Simulation summary

crystal, symmetry, case, theory, result
double perovskite NaLa2IrO6, -, -, r2SCAN meta-GGA, ΔH_f -2.51 eV per atom
NbNi2Mg intermetallic, P4/mmm, on the lattice of NbNi2In, GGA-PBEsol, "electronic density of states near the Fermi level (within about 0.2 eV) 0.650 states/eV per atom; Fermi velocity averaged over the Fermi surface 3.430 10⁵ m/s; ħω_p (directional average) 4.170 eV; bare in-plane plasma frequency ω_p,ab 4.171 eV; Drude plasma frequency for light polarized along c 4.169 eV; ⟨ρλ⟩ (orientational average) 13.22 10⁻¹⁶ Ω m²"
Cl1 Fe2 O4 P1, C2/c, -, r2SCAN+U, ΔH_f -1.99 eV per atom
C11H12N4O7S, P1, -, r2SCAN+rVV10 shifted to the HSE06 gap, calculated E_onset − E_g 0.08 eV; threshold energy for direct absorption of 10 per micrometer 2.84 eV; absorption coefficient at 589 nm from direct transitions 0.00 per μm; theoretical maximum power conversion efficiency of a 0.5 μm thick solar cell from direct absorption 9.1 %
ordered Cs1.5Rb0.5S, P-4m2, "selenium dopant on a sulfur site, 1 in 16", HSE06 hybrid DFT, calculated largest E_g near the Fermi energy 2.756 eV; calculated energy of the lowest unoccupied state relative to the highest occupied state 2.756 eV
Ho(TeO3)Cl, Pnma, -, r2SCAN meta-GGA, Te–O nearest-neighbor distance 1.85 Å; Ho–O nearest-neighbor distance 2.17 Å; Ho–Cl nearest-neighbor distance 2.76 Å
Ta4MoMn intermetallic, P4/mmm, -, r2SCAN meta-GGA, size of the Mn NMR quadrupolar coupling C_Q 17.0 MHz; highest Mn NQR frequency 5.09 MHz
BaSn3O4 (barium tin oxide), P-62c, -, r2SCAN meta-GGA, average electron effective mass 0.64 m₀
LaBiO4 (lanthanum bismuth oxide), C2/c, -1% uniaxial strain along [010], SOGGA11, calculated minimum direct energy gap 1.853 eV
monoclinic HfO2, P21/c, C on O's site next to Ti on Hf's site, HSE06 hybrid DFT, (4+/2+) CTL above the VBM 2.30 eV; (4+/2+) CTL below the CBM 3.39 eV; (2+/2−) CTL above the VBM 3.18 eV; (2+/2−) CTL below the CBM 2.50 eV
Cs3Au2 intermetallic, Pnma, -, r2SCAN meta-GGA, N(E_F) with SOC 0.85 per eV per atom
NaLi3Te2, P-4m2, -, r2SCAN meta-GGA, ΔH_f -1.17 eV per atom
Ruddlesden–Popper Ba3Sn2O7, -, "ion: O, by: vacancy, directions: 3", "a search for hops corrected in HSE06 (with a learned potential, which alone relaxed some or all structures)", E_m(V_O) for 3D percolation (HSE06) 2.37 eV
Li2PtH6 (lithium platinum hydride), Fm-3m, -, mTASK, calculated minimum direct energy gap 6.504 eV
BaFeIrP2 (barium iron iridium phosphide), I-4m2, -, r2SCAN meta-GGA, magnetic moment per atom 0.00 μ_B/atom
Mo2 O13 P3, C2/c, -, r2SCAN+U shifted to the HSE06 gap, calculated E_onset − E_g 0.01 eV; threshold energy for direct absorption of 10 per micrometer 0.36 eV; absorption coefficient at 589 nm from direct transitions 0.51 per μm; theoretical maximum power conversion efficiency of a 0.5 μm thick solar cell from direct absorption 1.0 %